Computed values

At the r²SCAN+U level, Cs2PuBr5Cl [Cm] shows a total magnetization per formula unit of 0.00 Bohr magnetons.
According to r²SCANh, HgMoO4 [C2/c] has a net magnetic moment of 0.00 μB per formula unit.